First-principles data

Within DFT-r2SCAN, ZnAlPS (R3m) is found to have a lattice contribution to the thermal conductivity at 300 K, maximized over direction (Boltzmann equation, r2SCAN functional) of 22.66 W m⁻¹ K⁻¹ and a κL(isotopically pure)/κL(natural) − 1 (r2SCAN, 300 K) of 3.78 %. BeSiAsP (Cc, No. 9) was studied in DFT-r2SCAN, where its lattice contribution to the thermal conductivity at 300 K, maximized over direction (Boltzmann equation, r2SCAN functional) equals 80.24 W m⁻¹ K⁻¹.